Calculated properties

HSE06+D3 run on BaGa2Ge2O8 (P21/c) finished: theoretical band gap = 5.39 eV
r²SCAN run on Ba2Hg(BO3)2 (#12) finished: mean Bader basin volume (Ba) = 23.0 Å³, mean Bader basin volume (Hg) = 18.7 Å³, mean Bader basin volume (B) = 1.7 Å³, mean Bader basin volume (O) = 14.8 Å³
r²SCAN run on CoIrP (#216) finished: energy of formation = -0.47 eV per atom
HSE run on LiZrNiIn (F-43m) finished: theoretical band gap = 0.83 eV
r²SCAN run on AcAlSeO6 (#149) finished: energy of formation = -2.35 eV per atom
r2SCAN+U run on Na2CoF4 (Pbam) finished: mean electron mass = 39.00 electron masses
r2SCAN+SOC run on MgCdTe2 (#115), n-type conduction finished: highest power factor over relaxation time (with a coefficient of at least 100 microvolt per K, 300 K) = 1.6 ×10¹⁰ W/(m K² s), highest power factor over relaxation time (with a coefficient of at least 100 microvolt per K, 600 K) = 4.3 ×10¹⁰ W/(m K² s), highest power factor over relaxation time (with a coefficient of at least 100 microvolt per K, 900 K) = 15 ×10¹⁰ W/(m K² s)
r²SCAN run on Zr2Cu (I4/mmm), dilute Al solute (remark: it replaces Cu) finished: heat of solution at saturation = 0.60 eV, change of volume = 5.9 Å³ per solute atom
r²SCAN run on Y9Al3N2 (#164) finished: magnetisation = 0.043 T, spin polarisation at Fermi level = 23 %
r2SCAN+SOC run on Ca4Sb2S (I-42d) finished: undoped conductivity over relaxation time (a, 900 K) = 0.0018 ×10¹⁸ per Ω m s, undoped conductivity over relaxation time (c, 900 K) = 0.0021 ×10¹⁸ per Ω m s
GGA-PBEsol run on YPd9In2 (#123) finished: density of states within about 0.4 eV of the Fermi level = 0.716 states/eV per atom
LDA run on Ge2S2SeTe (#156) finished: volume = 20.8 Å³ per atom